Task: estimate the MVS result for SrAu2SnSeS3 (P1).
Answer: electron effective mass m* 0.40 m₀

Task: estimate the r2SCAN+rVV10 result for Cs2RbMgCl5 (Immm).
Answer: electron effective mass m* 0.48 m₀